{"compound": "Ho-Pt compound HoPt", "space_group": "Pnma", "method": "r2SCAN meta-GGA", "G-modulus [GPa]": 36.8, "elastic modulus (E) [GPa]": 99.8, "Poisson's ratio": 0.36, "ρ_calc [g cm⁻³]": 13.9, "hydrostatic bulk modulus [GPa]": 114, "universal anisotropy factor A_U": 0.54}
{"compound": "Mg-Zr compound MgZr2", "space_group": "C2/m", "method": "r2SCAN meta-GGA", "G-modulus [GPa]": 38.9, "elastic modulus (E) [GPa]": 99.0, "Poisson's ratio": 0.27, "ρ_calc [g cm⁻³]": 5.00, "hydrostatic bulk modulus [GPa]": 72.3, "universal anisotropy factor A_U": 0.22}
{"compound": "Ba2MnTaO6", "space_group": "I4/mmm", "method": "r2SCAN+U", "G-modulus [GPa]": 88.8, "elastic modulus (E) [GPa]": 222, "Poisson's ratio": 0.25, "ρ_calc [g cm⁻³]": 7.48, "hydrostatic bulk modulus [GPa]": 139, "universal anisotropy factor A_U": 0.44}
{"compound": "HfZrPt6", "space_group": "P63/mmc", "method": "r2SCAN meta-GGA", "G-modulus [GPa]": 111, "elastic modulus (E) [GPa]": 289, "Poisson's ratio": 0.30, "ρ_calc [g cm⁻³]": 18.5, "hydrostatic bulk modulus [GPa]": 246, "universal anisotropy factor A_U": 0.07}